First-principles data

When hexagonal Rb2TiF6 (rubidium hexafluorotitanate) (P6_3mc, no. 186) is calculated with DFT (r2SCAN), the largest shear thickness coupling k2 is 0.0 %, the largest clamped film e31f is 0.06 C/m² and the largest harvesting figure is 0.06 GPa. When ZnGa2TeS3 (P1) is calculated with DFT (r2SCAN), the largest shear thickness coupling k2 is 0.5 %, the largest clamped film e31f is 0.11 C/m² and the largest harvesting figure is 0.14 GPa. When orthorhombic Ag2CdSe2SiTe2 (Fmm2, no. 42) is calculated with r2SCAN+rVV10 and r2SCAN, the largest shear thickness coupling k2 is 1.5 %, the largest clamped film e31f is 0.20 C/m² and the largest harvesting figure is 0.38 GPa. We ran DFT (r2SCAN) on SrSnTeO6 (P312) and found that its largest shear thickness coupling k2 is 0.5 %, its largest clamped film e31f is 0.25 C/m² and its largest harvesting figure is 0.73 GPa.